With r²SCAN, we obtain for ScTiN2(10-14) surface (R-3m, No. 166) an adsorption energy of H2O by r2SCAN of -0.68 eV.
With r²SCAN, we obtain for Sr3Cu20Sb11(100) surface (F-43m, No. 216) (slab: large) an adsorption energy of H2O by r2SCAN of -0.75 eV, an adsorption energy of NH3 by r2SCAN of -0.80 eV and an adsorption energy of H2O less that of NH3 by r2SCAN of 0.047 eV.